{"compound": "SrTa₂O₁₁P₂", "space_group": "R3̄m, rhombohedral", "method": "r²SCAN", "computed least direct gap with spin-orbit coupling [eV]": 3.08}
{"compound": "Pd₄SbP", "space_group": "Cmc2₁, orthorhombic", "method": "r²SCAN", "plasma frequency [eV]": 3.76, "rms Fermi velocity [×10⁵ m/s]": 5.40, "resistivity times mean free path [×10⁻¹⁶ Ω m²]": 19.6, "lowest plasma frequency [eV]": 3.50, "highest plasma frequency [eV]": 4.16, "resistivity times mean free path along best axis [×10⁻¹⁶ Ω m²]": 16.1}